Bi₂FeSnO₆ (P2₁/c); r2SCAN+U; mean on site force constant (Bi) 179 N/m; mean on site force constant (Fe) 129 N/m; mean on site force constant (Sn) 390 N/m; mean on site force constant (O) 146 N/m
Li₇NbO₆ (R3); r2SCAN; mean on site force constant (Li) 88 N/m; mean on site force constant (Nb) 493 N/m; mean on site force constant (O) 188 N/m
Cs₃Fe₂F₉ (P6₃/mmc); r2SCAN+U; mean on site force constant (Cs) 36 N/m; mean on site force constant (Fe) 352 N/m; mean on site force constant (F) 103 N/m
YBiO₄ (P2₁/c); r2SCAN; mean on site force constant (Y) 201 N/m; mean on site force constant (Bi) 441 N/m; mean on site force constant (O) 178 N/m
NaI·2H2O (P-1); r2SCAN+rVV10; mean on site force constant (Na) 51 N/m; mean on site force constant (O) 554 N/m; mean on site force constant (H) 270 N/m; mean on site force constant (I) 34 N/m
Ba₂ZnP₂ (Ibam); r2SCAN+rVV10; mean on site force constant (Ba) 65 N/m; mean on site force constant (Zn) 90 N/m; mean on site force constant (P) 84 N/m
MgNb2O6 (Pbcn); r2SCAN; mean on site force constant (Mg) 142 N/m; mean on site force constant (Nb) 531 N/m; mean on site force constant (O) 234 N/m
barium ferroniobate (Ba₂FeNbO₆) (P6₃/mmc); r2SCAN+U; mean on site force constant (Ba) 106 N/m; mean on site force constant (Fe) 229 N/m; mean on site force constant (Nb) 428 N/m; mean on site force constant (O) 162 N/m